Simulation summary

Measurements on Li2O (Fm-3m) find a formation enthalpy of -142.4 kcal/mol (fluorite type, 298 K). According to DFT-r2SCAN, Li2O (space group Fm-3m) has a formation enthalpy of -1.98 eV/atom.